Calculated properties

CaLa5Te6 [#12]; r2SCAN+rVV10; nearest neighbours (Ca–Te): 3.15 Å; nearest neighbours (La–Te): 3.22 Å
Sr4AuIn [#15]; r²SCAN; electrons per atom (filled shells, Au 5d): 9.9; band centre from the Fermi level (filled shells, Au 5d): -4.69 eV; electrons per atom (filled shells, In 5s): 1.7; band centre from the Fermi level (filled shells, In 5s): -5.15 eV; electrons per atom (filled shells, In 5p): 3.6; band centre from the Fermi level (filled shells, In 5p): -0.94 eV